{"compound": "KAlF4", "space_group": "P4/mbm", "method": "DFT (r2SCAN)", "energy above hull [meV/atom]": 0.0, "cohesive energy [eV/atom]": 4.97, "density [g/cm³]": 3.03}
{"compound": "FeNi6", "space_group": "R-3, No. 148", "system": "(10-11) slab, t_film = 12.3 Å", "method": "hybrid DFT (HSE06)", "net magnetic moment [μB/atom]": 1.23}
{"compound": "BaAg2Sn2", "space_group": "I4/mmm, No. 139", "method": "DFT (r2SCAN)", "field gradient Vzz (Sn) [×10²¹ V/m²]": -15.7, "field gradient's asymmetry (Sn)": 0.00}
{"compound": "C7H18N2O6", "space_group": "P21, No. 4", "method": "r2SCAN+rVV10", "mean Bader basin volume (C) [Å³]": 7.4, "mean Bader basin volume (H) [Å³]": 4.5, "mean Bader basin volume (O) [Å³]": 18.2, "mean Bader basin volume (N) [Å³]": 9.5}
{"compound": "MgZn2(AsO4)2", "space_group": "P21/c", "system": "Zn vacancy", "method": "r2SCAN with HSE06 band edges", "remark": "further charges may be stable", "emission width at 300 K (electron capture at charge -1) [eV]": 0.75}
{"compound": "ordered KLiSe0.5Te0.5", "space_group": "P4mm, No. 99", "system": "[110] axis strained by +2.4%, remaining dimensions unchanged", "method": "mBEEF", "energy relative to the unstrained cell [meV/atom]": 2.093, "uniaxial stress, positive in tension [GPa]": 1.188}
{"compound": "Ti2CuZn5", "space_group": "I4/mmm, No. 139", "method": "DFT (r2SCAN)", "electrons per atom (filled shells, Ti 3d)": 3.2, "band centre from the Fermi level (filled shells, Ti 3d) [eV]": -1.59, "electrons per atom (filled shells, Cu 3d)": 9.8, "band centre from the Fermi level (filled shells, Cu 3d) [eV]": -3.31, "electrons per atom (filled shells, Zn 3d)": 10, "band centre from the Fermi level (filled shells, Zn 3d) [eV]": -7.60}
{"compound": "Sr2MgMoO6", "space_group": "I4/m", "system": "holes", "method": "r2SCAN+SOC", "Seebeck coefficient at 900 K (doping 1e+18 per cm³) [μV/K]": 852, "Seebeck coefficient at 900 K (doping 1e+19 per cm³) [μV/K]": 653, "Seebeck coefficient at 900 K (doping 1e+20 per cm³) [μV/K]": 455, "Seebeck coefficient at 900 K (doping 1e+21 per cm³) [μV/K]": 258}
{"compound": "stannous telluride", "space_group": "Pnma, No. 62", "system": "vacant Te site", "method": "hybrid DFT (HSE06)", "remark": "further charges may be stable", "transition level above valence band (+2/0) [eV]": 0.31, "transition level below conduction band (+2/0) [eV]": 0.16}
{"compound": "Ba3Sn2", "space_group": "P43212, No. 96", "method": "evGW0", "calculated band gap [eV]": 0.81}
{"compound": "HgSnSTe", "space_group": "R3m, No. 160", "method": "TM", "remark": "doubtful: it includes the strain energy of another functional's geometry", "formation energy [eV/atom]": -0.24}
{"compound": "Mg5Au2Bi2", "space_group": "Cmce", "method": "DFT (r2SCAN)", "interband ε2 (3 eV)": 9.4, "interband ε2 (5 eV)": 4.1}